Calculated properties

When a (21-30)-oriented surface of Rb2Te2 [#189] is calculated with r2SCAN+D3 (remark: may be polar), the surface energy is 0.3 J/m².

When a (10-10)-oriented surface of LaScO3 [#194] is calculated with r²SCAN, the surface energy is 0.8 J/m².

We ran HSE06 on Ti on Al's site next to Y on Al's site in alpha-Al2O3 [R-3c] (remark: shallow levels aren't counted) and found that its highest stable charge is 2 e and its lowest stable charge is -2 e.

When gamma-CuMoO4 [P-1] is calculated with r²SCAN, the net moment is 0.0 μB per atom.

When Cs4RbCuO2Te [P4/mmm] (on the lattice of Cs4RbCuO2Se) is calculated with PBEsol, the calculated smallest direct gap is 0.815 eV.

We ran r²SCAN on Bi2O2S [#58] and found that its highest phonon frequency is 546 cm-1, its mean phonon frequency is 214 cm-1, its Debye temperature of the mean phonon frequency is 410 K, its widest phonon gap is 0 cm-1, its zero point energy is 39.7 meV/atom and its isochoric specific heat at 298 K is 0.230 J/(g K).

When Hf2TiNi2Pd2As4 [#6] is calculated with r²SCAN, the nearest neighbours (Ni–As) is 2.39 Å, the nearest neighbours (Pd–As) is 2.45 Å, the nearest neighbours (Ti–As) is 2.51 Å and the nearest neighbours (Hf–As) is 2.70 Å.

We ran HSE06 on InGaAl2P2Sb2 [#3] and found that its calculated smallest direct gap is 0.949 eV.

When BaYAgTe3 [#63] is calculated with r2SCAN+rVV10, the nearest neighbours (Ag–Te) is 2.78 Å, the nearest neighbours (Y–Te) is 3.09 Å and the nearest neighbours (Ba–Te) is 3.46 Å.

We ran r2SCAN+U+rVV10 on NiRe2O8·4H2O [P-1] and found that its site moments (Ni) is 1.73 μB.

When Pr2Co15Ga2 [#166] is calculated with r²SCAN, the bulk modulus is 150 GPa.

We ran r²SCAN on Sr3Pd6Bi2Sb [#164] and found that its elastic constant (C11) is 86.1 GPa, its elastic constant (C12) is 46.7 GPa, its elastic constant (C13) is 41.1 GPa, its elastic constant (C33) is 43.2 GPa, its elastic constant (C44) is 26.6 GPa and its elastic constant (C14) is -1.0 GPa.

When ω-Zr [P6/mmm] is calculated with r²SCAN, the lowest optical phonon at the zone centre (negative if imaginary) is 89.39 cm⁻¹.

When K2UI2Cl4 [C2/m] is calculated with r2SCAN+U shifted to the HSE06 gap, the refractive index at long wavelengths is 1.73, the electronic permittivity is 3.01, the refractive index at 589 nm is 1.77, the birefringence at long wavelengths is 0.066, the birefringence at 589 nm is 0.081 and the Abbe number is 24.

We ran r2SCAN+rVV10 shifted to the HSE06 gap on K2TlBiCl6 [#146] and found that its onset of direct absorption at 1 per μm is 3.93 eV, its calculated onset above band gap is 0.01 eV, its onset of direct absorption at 10 per μm is 4.25 eV, its direct absorption at 589 nm is 0.00 per μm and its efficiency of an ideal solar cell 0.5 μm thick by direct absorption is 0.1 %.

When ZnAl3 [#166] is calculated with r²SCAN, the plasma energy is 10.7 eV, the root mean square Fermi speed is 1.43 ×10⁶ m/s, the states of both spins at Fermi level is 0.34 per eV per atom, the electron phonon coupling lambda is 0.44, the transport electron phonon coupling is 0.39 and the phonon energy below which half of the transport coupling lies is 24 meV.